Computed values

Formula; Symmetry; Theory; Result
rhombohedral Cs2CeNp3O12; R-3m; r2SCAN+U; volume of the unit cell (hexagonal axes, Z = 3) 1037 Å³
monoclinic Y2Bi2O7; P21; r²SCAN; "volume of the unit cell 640.2 Å³; number of atoms in the cell 44"
triclinic VS2N3Cl2; P-1; PET-OMat-S+D3(BJ) (machine-learned potential); "volume of the unit cell 292.6 Å³; number of formula units Z 2"
YAt3; Cmcm; HSE06+D3(BJ); "volume of the unit cell 586.8 Å³; number of formula units Z 4; volume per atom 36.67 Å³"
LiTiIrSn; F-43m; GGA-PBEsol; "volume of the unit cell 243.1 Å³; number of atoms in the cell 16"
trigonal V4AlSn; P3m1; r²SCAN; "volume of the unit cell 93.66 Å³; number of atoms in the cell 6"
hexagonal Lu6MoSb2; P-62m; r2SCAN+rVV10; "volume of the unit cell 229.2 Å³; number of formula units Z 1; volume per atom 25.47 Å³"
hexagonal iridium monoboride; P-6m2; r²SCAN; "volume of the unit cell 21.51 Å³; number of formula units Z 1"
alpha-tin monoxide; -; optB88-vdW; "volume of the unit cell 78.41 Å³; number of atoms in the cell 4"
Sc5SiSe4; I4/m; r²SCAN; "volume of the unit cell 409.5 Å³; number of atoms in the cell 20"
orthorhombic LuBr2F; Immm; r²SCAN; volume of the unit cell (8 atoms) 228.2 Å³
rhombohedral Ga2SeS; R3m; r2SCAN+D3(BJ); "volume of the unit cell (hexagonal axes) 275.1 Å³; number of formula units Z 3"
Zn2AlBiO6; R3; GGA-PBEsol; "volume of the unit cell (hexagonal axes) 325.1 Å³; number of formula units Z 3"
γ-dicalcium silicate; -; r2SCAN+D3(BJ)-ATM; volume of the unit cell (Z = 4) 380.2 Å³
tetragonal LaZnGa; P4/nmm; HISS; "volume of the unit cell 144.1 Å³; number of formula units Z 2"
cubic Zr4CN3; Pm-3m; r²SCAN; "volume of the unit cell (8 atoms) 98.41 Å³; volume per atom 12.30 Å³"